DFT results

According to r2SCAN+U, brownmillerite Ca$_2$MnFeO$_5$ has a shear modulus μ of 59.4 GPa, a modulus of elasticity of 155 GPa, a Poisson coefficient of 0.31, a volumetric mass density of 4.07 g/cc, a hydrostatic bulk modulus of 134 GPa and a universal elastic anisotropy index of 0.20. According to PBE0, pyrochlore-type lanthanum zirconate has a theoretical electronic band gap of 6.4 eV.